{"formula": "MoLi2OF5", "sg": "Cm, monoclinic", "xc": "r2SCAN+U", "DOS effective mass md* of the conduction band [mₑ]": 15, "effective density of states in the conduction band at 300 K [per cm³]": 1.5e+21, "energy difference from the first conduction band to the next with the same spin [eV]": 0.01, "energy separation to the opposite-spin conduction band minimum [eV]": 0.62, "effective mass (holes) [mₑ]": 15, "hole DOS mass mdh [mₑ]": 9.6}
{"formula": "MoLi2Na2O4", "sg": "P-1, triclinic", "xc": "r2SCAN+U", "DOS effective mass md* of the conduction band [mₑ]": 8.6, "effective density of states in the conduction band at 300 K [per cm³]": 6.3e+20, "energy difference from the first conduction band to the next with the same spin [eV]": 0.70, "effective mass (holes) [mₑ]": 7.3, "hole DOS mass mdh [mₑ]": 13, "effective density of states for holes at T = 300 K [per cm³]": 1.2e+21}
{"formula": "CuAl3As2Se2", "sg": "P-4m2", "xc": "DFT-r2SCAN", "DOS effective mass md* of the conduction band [mₑ]": 1.1, "effective density of states in the conduction band at 300 K [per cm³]": 2.9e+19, "spacing of the two lowest CBs [eV]": 0.00, "effective mass (holes) [mₑ]": 1.1, "hole DOS mass mdh [mₑ]": 2.5, "effective density of states for holes at T = 300 K [per cm³]": 1e+20}
{"formula": "NpCrIn2O8", "sg": "Cmmm, orthorhombic", "xc": "DFT-r2SCAN", "DOS effective mass md* of the conduction band [mₑ]": 14, "effective density of states in the conduction band at 300 K [per cm³]": 1.3e+21, "energy difference from the first conduction band to the next with the same spin [eV]": 0.64, "effective mass (holes) [mₑ]": 5.4, "hole DOS mass mdh [mₑ]": 4.2, "effective density of states for holes at T = 300 K [per cm³]": 2.2e+20}